[hybrid DFT (HSE06)] TlNi3ScHf3Te8 in Pm: κ_lat (a axis, 300 K, HSE06 BTE) = 0.95 W/mK, κ_L along b at 300 K (BTE, HSE06) = 1.90 W/mK, HSE06 κ_ph(300 K) along the crystallographic c axis from the Peierls–Boltzmann equation = 0.11 W/mK, thermal-conductivity-weighted median phonon mean free path at 300 K from HSE06 BTE calculations = 9.7 nm, average isotopically pure lattice thermal conductivity at 300 K (BTE, HSE06) = 0.99 W/mK, fractional four-phonon scattering rate Γ_4/Γ_tot of heat-carrying phonons at 300 K from the HSE06 Boltzmann transport equation (BTE) = 13.8 %
[r2SCAN+rVV10] Cs2(N3)Br in P4/mbm: per-atom electron population of the occupied Cs(5p) states = 6.0, Cs 5p-band center vs. VBM (occupied states) = -7.21 eV, per-atom electron population of the occupied N(2p) states = 3.3, N 2p-band center vs. VBM (occupied states) = -3.89 eV, per-atom electron population of the occupied Br(4p) states = 5.8, Br 4p-band center vs. VBM (occupied states) = -1.26 eV
[DFT (r2SCAN)] La6MoO12 in R-3: formation energy from the elements = -3.44 eV atom⁻¹
[DFT (r2SCAN)] MnNi9Si2 in P4/mmm: Im ε_inter at ħω = 3 eV = 12, Im ε_inter at ħω = 5 eV = 7.4
[DFT (r2SCAN)] Sr2CaPt4In3 in P-4m2: Sr 4d contribution to N(E_F) in states per eV per Sr atom = 0.38, Ca 3d contribution to N(E_F) in states per eV per Ca atom = 0.29, Pt 5d contribution to N(E_F) in states per eV per Pt atom = 0.28, In 5s contribution to N(E_F) in states per eV per In atom = 0.087, In 5p contribution to N(E_F) in states per eV per In atom = 0.60
[DFT (r2SCAN)] ScCu4Zn4 in I4/mmm: average Bader charge of Sc = 1.53 e, average Bader charge of Cu = -0.41 e, average Bader charge of Zn = 0.02 e
[hybrid DFT (HSE06)] 3C-carborundum, C-B pair (CSi–BSi): ε(+1/0) − E_v = 0.43 eV, E_c − ε(+1/0) = 1.79 eV, ε(0/-1) − E_v = 0.93 eV, E_c − ε(0/-1) = 1.30 eV
[r2SCAN with spin-orbit coupling] BaPbSn in P2/m: E_inv (r2SCAN, negative for inverted bands) = -1.89 eV
[r2SCAN + spin-orbit coupling] BaAu2SnSeS3 in P1 (remark: The undoped crystal's own electrons and holes change the coefficient by 10 μV/K or more up to 10¹⁸ per cm³ at 900 K, and the second set's often at heavier doping and lower temperature too. Those values hang on the gap, and on giving electrons and holes the same relaxation time. r2SCAN usually makes a gap too narrow. HSE06 gives these bands a gap of 1.42 eV): intrinsic σ/τ at 600 K = 0.00026 ×10¹⁸ per Ω m s, intrinsic σ/τ at 900 K = 0.011 ×10¹⁸ per Ω m s
[DFT (r2SCAN)] Y2RhSbO7 in Imma: B/G = 1.85, compressional wave velocity = 7.27 km/s, transverse sound velocity = 4.08 km/s, average acoustic velocity = 4.54 km/s, Debye characteristic temperature = 587 K, minimum lattice thermal conductivity = 1.6 W/mK
[r2SCAN+rVV10] Na(NH3)I in P21/m: per-atom electron population of the occupied N(2p) states = 4.4, N 2p-band center vs. VBM (occupied states) = -4.53 eV, per-atom electron population of the occupied H(1s) states = 0.5, H 1s-band center vs. VBM (occupied states) = -6.23 eV, per-atom electron population of the occupied I(5p) states = 5.7, I 5p-band center vs. VBM (occupied states) = -0.81 eV
[DFT (r2SCAN)] vimsite (calcium metaborate dihydrate): shortest H–O distance = 0.97 Å, shortest B–O distance = 1.45 Å, shortest Ca–O distance = 2.34 Å
[DFT (r2SCAN)] L12 FePd3 in Pm-3m, -0.8% uniaxial strain along [110]: magnetic moment = 1.11 Bohr magnetons per atom [observed: unstrained FePd3 (Cu3Au type, Pm-3m): saturation moment per atom 1.09 μB (0 K, ordered state)]
[r2SCAN with HSE06 band edges] BaGa2Si2O8 in C2/c, interstitial O (O_{i}): number of unpaired electrons (q = +2) = 0.00, number of unpaired electrons (q = +1) = 1, number of unpaired electrons (q = 0) = 0.00, number of unpaired electrons (q = -1) = 1, number of unpaired electrons (q = -2) = 0.00
[r2SCAN shifted to the HSE06 gap] BiInF4 in I41/amd: ordinary refractive index at 589 nm = 2.04, real part of the refractive index for E ∥ c at 589 nm = 2.08
[DFT (r2SCAN)] BaIn2 in Imma: temperature coefficient of resistance (TCR) at 300 K = 0.34 % per K, ρ(77 K) = 9.5 micro-ohm cm, ρ_wire (8 nm, 300 K, best of three axes) = 64 micro-ohm cm, current-weighted carrier mean free path ℓ (300 K) = 14 nm, Drude scattering time τ at 300 K = 23 fs, electronic thermal conductivity LσT at 300 K (Wiedemann–Franz) = 16 W/mK